First-principles data

triclinic C17H13NO5 in P-1, no. 2 was studied in r2SCAN+rVV10, where its energy above hull equals 230 meV/atom, its cohesive energy equals 5.27 eV/atom and its density equals 1.57 g/cm³.